{"compound": "Ta₅Pb₁₁O₂₆", "space_group": "C2/m", "system": "start: PBEsol", "method": "G₀W₀@PBEsol", "quasiparticle renormalization factor Z at E_F from G₀W₀ on top of PBEsol": 0.67, "width of the occupied bands in PBEsol-based single-shot GW [eV]": 0.67}